LaRuO4F [C2/m] | r2SCAN meta-GGA | hole mass (along b) 4.6 m_e | hole mass (along c) 5.1 m_e
Li3TbHo2Se6 [C2/m] | r2SCAN meta-GGA | hole mass (normal to the ab plane) 0.35 m_e | hole mass (along a) 1.8 m_e | hole mass (along b) 1.8 m_e
orthorhombic TlBrO4 [No. 62] | r2SCAN meta-GGA | hole mass (along a) 1.2 m_e | hole mass (along c) 1.3 m_e | hole mass (along b) 8.0 m_e
ZnTa2O6 [C2/m] | r2SCAN meta-GGA | hole mass (at 2° from c) 1.1 m_e | hole mass (along b) 3.0 m_e | hole mass (at 2° from the normal to the bc plane) 4.7 m_e